Computed values

formula	symmetry	theory	result
H7Mg2Sm	P41212, no. 92	r²SCAN	Sm-projected ⟨ωph⟩ 107 cm⁻¹; Mg-projected ⟨ωph⟩ 246 cm⁻¹; H-projected ⟨ωph⟩ 988 cm⁻¹
O2SrZn	P3121, no. 152	r²SCAN	Sr-projected ⟨ωph⟩ 131 cm⁻¹; Zn-projected ⟨ωph⟩ 194 cm⁻¹; O-projected ⟨ωph⟩ 371 cm⁻¹
ordered LiNbSe0.5S1.5	P3m1, no. 156	r²SCAN	Li-projected ⟨ωph⟩ 276 cm⁻¹; Nb-projected ⟨ωph⟩ 217 cm⁻¹; Se-projected ⟨ωph⟩ 184 cm⁻¹; S-projected ⟨ωph⟩ 292 cm⁻¹
MnO6PtSb	C2/c, no. 15	r2SCAN+U	average phonon frequency 393 cm⁻¹; equivalent Debye temperature for the first phonon frequency moment 753 K; largest phonon DOS gap 79 cm⁻¹; zero-point energy (ZPE) 73.0 meV per atom; specific heat at constant volume at 298 K 0.350 J/g·K
F6MgRh	R-3, no. 148	r²SCAN	Mg-projected ⟨ωph⟩ 318 cm⁻¹; Rh-projected ⟨ωph⟩ 284 cm⁻¹; F-projected ⟨ωph⟩ 313 cm⁻¹
BiFeO4	I41md, no. 109	r2SCAN+U	Bi-projected ⟨ωph⟩ 153 cm⁻¹; Fe-projected ⟨ωph⟩ 228 cm⁻¹; O-projected ⟨ωph⟩ 412 cm⁻¹
As2BaMgSr	Cmc21, no. 36	r2SCAN+rVV10	Ba-projected ⟨ωph⟩ 91 cm⁻¹; Sr-projected ⟨ωph⟩ 106 cm⁻¹; Mg-projected ⟨ωph⟩ 221 cm⁻¹; As-projected ⟨ωph⟩ 132 cm⁻¹
8H hexagonal BaMnO3	-	r2SCAN+U	Ba-projected ⟨ωph⟩ 101 cm⁻¹; Mn-projected ⟨ωph⟩ 334 cm⁻¹; O-projected ⟨ωph⟩ 419 cm⁻¹